First-principles data

Calculations on trigonal Cd1 Li2 S1 Te1 (P3m1) with DFT (r2SCAN) yield a unit cell volume (Z = 1) of 112.4 Å³.

With DFT (PBEsol), we obtain for Ba6Mg2In (Fmmm) a unit cell volume of 1636 Å³, a number of atoms in the cell of 36 and a volume per atom of 45.44 Å³.

With mBEEF, we obtain for orthorhombic Hg1 Mg2 S1 Te2 (Imm2) a unit cell volume (Z = 2) of 365.9 Å³ and a volume per atom of 30.49 Å³.

With DFT (r2SCAN), we obtain for cubic N7 Zr8 (Fm-3m) a unit cell volume (60 atoms) of 773.4 Å³.

With DFT (r2SCAN), we obtain for La2Ni2O5 (C2/c) a unit cell volume (36 atoms) of 453.9 Å³.

Calculations on monoclinic Br5 I1 Tl6 (C2/m) with r2SCAN+rVV10 yield a unit cell volume of 884.4 Å³ and a number of formula units Z of 2.

With DFT (PBEsol), we obtain for L10 NiCu a unit cell volume of 21.55 Å³ and a number of formula units Z of 1.

Calculations on Zn8In3Ga5O20 (P63/mmc) with DFT (r2SCAN) yield a unit cell volume of 827.3 Å³ and a number of formula units Z of 2.

Calculations on orthorhombic V1 W3 (Cmcm) with DFT (r2SCAN) yield a unit cell volume of 243.7 Å³ and a number of formula units Z of 4.

With r2SCAN+rVV10, we obtain for trigonal I1 Ir1 La1 (P-3m1) a unit cell volume (6 atoms) of 190.6 Å³.

Calculations on tetragonal chromium monoboride with DFT (PBEsol) yield a unit cell volume of 130.0 Å³ and a number of formula units Z of 8.

Calculations on Fe3Ni2Ir (Cmmm) with DFT (r2SCAN) yield a unit cell volume of 285.6 Å³ and a number of atoms in the cell of 24.

With BEEF-vdW, we obtain for orthorhombic Mo2 Ti1 (Cmmm) a unit cell volume of 190.5 Å³, a number of formula units Z of 4 and a volume per atom of 15.88 Å³.

Calculations on orthorhombic InSbO4 (indium antimonate) (P2_12_12) with r2SCANh yield a unit cell volume of 142.6 Å³ and a number of atoms in the cell of 12.

With DFT (PBEsol), we obtain for RuAl (Cmme) a unit cell volume (Z = 8) of 218.3 Å³.

Calculations on trigonal C1 N4 Ta3 Zr2 (P3m1) with DFT (PBEsol) yield a unit cell volume of 113.2 Å³ and a number of atoms in the cell of 10.

Calculations on orthorhombic Mg11 Tm3 (Immm) with DFT (r2SCAN) yield a unit cell volume of 689.1 Å³ and a number of atoms in the cell of 28.

Calculations on NaICl6 (R-3) with vdW-DF-C09 yield a unit cell volume (hexagonal axes, 24 atoms) of 604.5 Å³.

Calculations on trigonal Ba3 Nb1 O9 Sr1 Ta1 (P3m1) with MACE-MPA-0 (machine-learned potential) yield a unit cell volume of 243.7 Å³ and a number of formula units Z of 1.

With DFT (r2SCAN), we obtain for tetragonal Ag1 Al1 (P4/mmm) a unit cell volume (2 atoms) of 32.82 Å³.

With r2SCAN+rVV10, we obtain for monoclinic Cr1 Na1 P2 Se6 (C2) a unit cell volume of 478.8 Å³, a number of formula units Z of 2 and a volume per atom of 23.94 Å³.

Calculations on cubic ordered Cs0.5K0.5MgF3 (Fm-3m) with DFT (r2SCAN) yield a unit cell volume (40 atoms) of 548.8 Å³ and a volume per atom of 13.72 Å³.

With PET-OMAD-S (machine-learned potential), we obtain for tetragonal Cd2 Zn1 (I4/mcm) a unit cell volume (Z = 4) of 227.6 Å³.

Calculations on monoclinic Ga12 P11 Sb1 (Cm) with r2SCAN+rVV10 yield a unit cell volume (Z = 2) of 993.6 Å³ and a volume per atom of 20.70 Å³.